DFT results

According to HSEsol, the (11-20) surface plane of In5NP2Sb2 (space group R3m, no. 160) (8.4 Å film) (remark: doubtful: this k-mesh is coarse for a metal) has a surface electron affinity of 4.33 eV.